hafnium gallium antimonide (Hf₂GaSb₃) (P-4m2) by PET-MAD-S 1.6 (machine-learned potential) → unit cell volume 133.5 Å³, number of formula units Z 1
TaZrTi2O8 (P422) by CHGNet 0.3.0 (machine-learned potential) → unit cell volume 127.3 Å³, number of formula units Z 1
SnSi₂CGe₂ (I-4m2) by r²SCAN → unit cell volume (Z = 2) 228.9 Å³
palladium silver fluoride (PdAgF₄) (C2/m) by PBEsol → unit cell volume 173.3 Å³, number of formula units Z 2
intermetallic TiMoPt₄ (Pmmm) by PBEsol → unit cell volume (6 atoms) 89.33 Å³
Mg3Se2S (Cmc21) by PBEsol → unit cell volume 596.7 Å³, number of formula units Z 4
intermetallic Fe₄Al₃ (I4/mmm) by PBEsol → unit cell volume (Z = 2) 170.0 Å³
ScZn₂Te₃H (P-6m2) by PBEsol → unit cell volume 139.2 Å³, number of formula units Z 1